First-principles data

When Al3CuAs2Se2 (#115) is calculated with r²SCAN, the a-axis lattice thermal conductivity at 300 K (r2SCAN, phonon BTE) is 12.36 W m-1 K-1, the phonon thermal conductivity along b at 300 K from r²SCAN Boltzmann transport calculations is 12.36 W m-1 K-1, the c-axis lattice thermal conductivity at 300 K from the Boltzmann transport equation with r2SCAN is 5.91 W m-1 K-1, the MFP below which phonons contribute 50% of κ_lat at 300 K (r²SCAN, BTE) is 91.3 nm, the directionally averaged lattice thermal conductivity κl at 300 K for a monoisotopic composition (Peierls–Boltzmann equation, r2SCAN) is 10.36 W m-1 K-1 and the Γ_4ph/Γ_total of heat-carrying phonons at 300 K (r2SCAN, BTE) is 15.8 %.
When ZnMgSeS (#156) is calculated with r²SCAN, the a-axis lattice thermal conductivity at 300 K (r2SCAN, phonon BTE) is 18.91 W m-1 K-1, the phonon thermal conductivity along b at 300 K from r²SCAN Boltzmann transport calculations is 18.91 W m-1 K-1, the c-axis lattice thermal conductivity at 300 K from the Boltzmann transport equation with r2SCAN is 13.61 W m-1 K-1, the MFP below which phonons contribute 50% of κ_lat at 300 K (r²SCAN, BTE) is 106.8 nm, the directionally averaged lattice thermal conductivity κl at 300 K for a monoisotopic composition (Peierls–Boltzmann equation, r2SCAN) is 18.01 W m-1 K-1 and the Γ_4ph/Γ_total of heat-carrying phonons at 300 K (r2SCAN, BTE) is 13.5 %.
When BeZn4S5 (#119) is calculated with r²SCAN, the a-axis lattice thermal conductivity at 300 K (r2SCAN, phonon BTE) is 21.52 W m-1 K-1, the phonon thermal conductivity along b at 300 K from r²SCAN Boltzmann transport calculations is 21.52 W m-1 K-1, the c-axis lattice thermal conductivity at 300 K from the Boltzmann transport equation with r2SCAN is 15.91 W m-1 K-1, the MFP below which phonons contribute 50% of κ_lat at 300 K (r²SCAN, BTE) is 233.3 nm, the directionally averaged lattice thermal conductivity κl at 300 K for a monoisotopic composition (Peierls–Boltzmann equation, r2SCAN) is 20.79 W m-1 K-1 and the Γ_4ph/Γ_total of heat-carrying phonons at 300 K (r2SCAN, BTE) is 11.9 %.
When ZnHg2Se3 (#9) is calculated with r²SCAN (remark: without scattering by electrons), the a-axis lattice thermal conductivity at 300 K (r2SCAN, phonon BTE) is 0.52 W m-1 K-1, the phonon thermal conductivity along b at 300 K from r²SCAN Boltzmann transport calculations is 0.43 W m-1 K-1, the c-axis lattice thermal conductivity at 300 K from the Boltzmann transport equation with r2SCAN is 0.61 W m-1 K-1, the directionally averaged lattice thermal conductivity κl at 300 K for a monoisotopic composition (Peierls–Boltzmann equation, r2SCAN) is 0.52 W m-1 K-1 and the largest principal value of the r2SCAN BTE lattice thermal conductivity tensor at 300 K is 0.61 W m-1 K-1.
We ran r2SCAN+rVV10 on strontium metaborate (#60) and found that its a-axis lattice thermal conductivity at 300 K (r2SCAN, phonon BTE) is 2.33 W m-1 K-1, its phonon thermal conductivity along b at 300 K from r²SCAN Boltzmann transport calculations is 9.72 W m-1 K-1, its c-axis lattice thermal conductivity at 300 K from the Boltzmann transport equation with r2SCAN is 2.09 W m-1 K-1, its MFP below which phonons contribute 50% of κ_lat at 300 K (r²SCAN, BTE) is 7.5 nm, its directionally averaged lattice thermal conductivity κl at 300 K for a monoisotopic composition (Peierls–Boltzmann equation, r2SCAN) is 4.95 W m-1 K-1 and its Γ_4ph/Γ_total of heat-carrying phonons at 300 K (r2SCAN, BTE) is 24.0 %.
When Zr3Y4O12 (#2) is calculated with r²SCAN, the a-axis lattice thermal conductivity at 300 K (r2SCAN, phonon BTE) is 6.36 W m-1 K-1, the phonon thermal conductivity along b at 300 K from r²SCAN Boltzmann transport calculations is 7.18 W m-1 K-1, the c-axis lattice thermal conductivity at 300 K from the Boltzmann transport equation with r2SCAN is 5.38 W m-1 K-1, the MFP below which phonons contribute 50% of κ_lat at 300 K (r²SCAN, BTE) is 56.0 nm, the directionally averaged lattice thermal conductivity κl at 300 K for a monoisotopic composition (Peierls–Boltzmann equation, r2SCAN) is 6.39 W m-1 K-1 and the Γ_4ph/Γ_total of heat-carrying phonons at 300 K (r2SCAN, BTE) is 3.7 %.
When InMg2CuS4 (#121) is calculated with r2SCAN+rVV10, the a-axis lattice thermal conductivity at 300 K (r2SCAN, phonon BTE) is 9.35 W m-1 K-1, the phonon thermal conductivity along b at 300 K from r²SCAN Boltzmann transport calculations is 9.35 W m-1 K-1, the c-axis lattice thermal conductivity at 300 K from the Boltzmann transport equation with r2SCAN is 7.04 W m-1 K-1, the MFP below which phonons contribute 50% of κ_lat at 300 K (r²SCAN, BTE) is 111.6 nm, the directionally averaged lattice thermal conductivity κl at 300 K for a monoisotopic composition (Peierls–Boltzmann equation, r2SCAN) is 8.65 W m-1 K-1 and the relative weight of four-phonon processes in the scattering of heat-conducting phonons at 300 K from r2SCAN with van der Waals interactions is 16.5 %.
We ran r²SCAN on HgMg3Te4 (#215) and found that its a-axis lattice thermal conductivity at 300 K (r2SCAN, phonon BTE) is 2.54 W m-1 K-1, its phonon thermal conductivity along b at 300 K from r²SCAN Boltzmann transport calculations is 2.54 W m-1 K-1, its c-axis lattice thermal conductivity at 300 K from the Boltzmann transport equation with r2SCAN is 2.54 W m-1 K-1, its MFP below which phonons contribute 50% of κ_lat at 300 K (r²SCAN, BTE) is 27.6 nm, its directionally averaged lattice thermal conductivity κl at 300 K for a monoisotopic composition (Peierls–Boltzmann equation, r2SCAN) is 2.59 W m-1 K-1 and its Γ_4ph/Γ_total of heat-carrying phonons at 300 K (r2SCAN, BTE) is 24.4 %.